Calculated properties

r²SCAN+rVV10 predicts that UNiSb2 in P4/nmm has a unit cell volume of 175.4 Å³, a number of formula units Z of 2 and a volume per atom of 21.93 Å³.
r²SCAN+rVV10 predicts that strontium selenogallate (SrGa2Se4) in Cccm has a cell volume V (Z = 4) of 743.1 Å³.
hybrid DFT (HSE06) gives MnGaAl2 in I4/mmm (remark: doubtful) a cell volume (Z = 2) of 127.7 Å³.
BEEF-vdW predicts that CdScBi in P4/nmm has a unit cell volume (6 atoms) of 166.3 Å³.
DFT (r2SCAN) predicts that RhPt2Cu in Cmmm has a volume of the conventional unit cell (8 atoms) of 112.3 Å³ and a volume per atom of 14.04 Å³.
DFT (r2SCAN) gives Cs2PtC2 in P-3m1 a volume of the conventional unit cell (5 atoms) of 146.3 Å³.
DFT (r2SCAN) predicts that Pb2TiSnO6 in R3 has a conventional cell volume (hexagonal axes, 30 atoms) of 389.7 Å³ and a volume per atom of 12.99 Å³.
DFT (r2SCAN) predicts that Sc2Mn3Cu9As7 in P-6 has a volume of the conventional unit cell of 317.7 Å³ and a number of atoms in the cell of 21.